Simulation summary

Calculations on AgCuS [#63] (biaxial ε_∥ = -2%, (001) plane) with DFT (r2SCAN) yield a longest S–neighbour distance in the first coordination sphere of 2.447 Å and a strain along the (001) plane normal of 1.980 %.